First-principles data

When a dilute Sn solute in C14 Laves phase TiFe2 in P63/mmc is calculated with r²SCAN (remark: it replaces Ti), the enthalpy of solution at saturation is 0.13 eV and the solute-induced volume change is 3.6 Å³ per solute atom.